Simulation summary

## VW3CN3 (#156)
HSE06 results
calculated bandgap: 0.00 eV

## Cs5Ag5ZnAs4 (#10)
HSE06 with spin-orbit coupling results
calculated bandgap: 2.01 eV